crystal & symmetry & method & result \\
\hline
VCrRh10 & Cm & r²SCAN+rVV10 & unit cell volume 319.4 Å³; number of atoms in the cell 24 \\
BaSnO2Cl2 & P4mm & MACE-MPA-0 (machine-learned potential) & unit cell volume 131.2 Å³; number of atoms in the cell 6; volume per atom 21.87 Å³ \\
Co (cobalt) & Fm-3m & SevenNet-l3i5 (machine-learned potential) & unit cell volume (4 atoms) 43.76 Å³ \\
corundum-type titanium sesquioxide & - & r2SCAN & unit cell volume (hexagonal axes) 309.6 Å³; number of atoms in the cell 30 \\